First-principles data

[r²SCAN shifted to the HSE06 gap] ScAgFr2F6 (Fm-3m): optical absorption edge at 10 μm⁻¹ (direct transitions only) = 7.80 eV, α_dir(589 nm) = 0.00 per μm, theoretical maximum power conversion efficiency of a 0.5 μm thick solar cell from direct absorption = 0.0 %
[r²SCAN+rVV10 shifted to the HSE06 gap] Rb2KScI6 (Fm-3m): optical absorption edge at 10 μm⁻¹ (direct transitions only) = 3.93 eV, α_dir(589 nm) = 0.00 per μm, theoretical maximum power conversion efficiency of a 0.5 μm thick solar cell from direct absorption = 0.6 %
[r²SCAN+U shifted to the HSE06 gap] VLi6Cl8 Suzuki phase: optical absorption edge at 10 μm⁻¹ (direct transitions only) = 7.23 eV, α_dir(589 nm) = 0.00 per μm, theoretical maximum power conversion efficiency of a 0.5 μm thick solar cell from direct absorption = 0.0 %
[r²SCAN shifted to the HSE06 gap] AgCuNa4P2 (C2/m): optical absorption edge at 10 μm⁻¹ (direct transitions only) = 1.83 eV, theoretical maximum power conversion efficiency of a 0.5 μm thick solar cell from direct absorption = 25.8 %
[r²SCAN+rVV10 shifted to the HSE06 gap] MgSe (Pm-3n): optical absorption edge at 10 μm⁻¹ (direct transitions only) = 4.96 eV, α_dir(589 nm) = 0.00 per μm, theoretical maximum power conversion efficiency of a 0.5 μm thick solar cell from direct absorption = 1.5 %
[r²SCAN shifted to the HSE06 gap] InRbFr2F6 (Fm-3m): optical absorption edge at 10 μm⁻¹ (direct transitions only) = 8.34 eV, α_dir(589 nm) = 0.00 per μm, theoretical maximum power conversion efficiency of a 0.5 μm thick solar cell from direct absorption = 0.0 %